{"compound": "Zn5Cu2La", "space_group": "Immm, no. 71", "method": "r2SCAN", "CIE 1976 lightness": 86, "a* (CIELAB colour)": 0.00, "b* coordinate in CIELAB colour space": 3, "C* value in CIELAB color space": 3}
{"compound": "Al20Cr2La", "space_group": "Fd-3m, no. 227", "method": "r2SCAN", "average frequency weighted by the La partial VDOS [1/cm]": 122, "average frequency weighted by the Cr partial VDOS [1/cm]": 230, "average frequency weighted by the Al partial VDOS [1/cm]": 239}